Computed values

| formula | symmetry | theory | result |
|---|---|---|---|
| LiHf$_3$S$_6$ | #164 | r²SCAN+rVV10 | cell volume 201.9 Å³; number of atoms in the cell 10 |
| Ga$_3$AlP$_4$ | #8 | r²SCAN+D3(BJ) | cell volume 325.0 Å³; number of formula units Z 2 |
| ScReC$_2$ | #160 | r²SCAN | unit cell volume (hexagonal axes) 130.4 Å³; number of formula units Z 3 |
| IrIn$_2$O$_6$ | #58 | MACE-MPA-0 (machine-learned potential) | unit-cell volume (18 atoms) 247.8 Å³ |
| LiIrSn$_4$ | #140 | r²SCAN+rVV10 | unit cell volume 492.5 Å³; number of atoms in the cell 24 |
| LuSbS | #139 | HSE | cell volume (12 atoms) 275.3 Å³ |
| Sc$_3$AsS$_3$ | #11 | HISS+SOC | unit-cell volume (Z = 2) 286.2 Å³; volume per atom 20.45 Å³ |
| BaLaMg2 | P4/mmm | DFT-LDA | cell volume (4 atoms) 129.8 Å³; volume per atom 32.46 Å³ |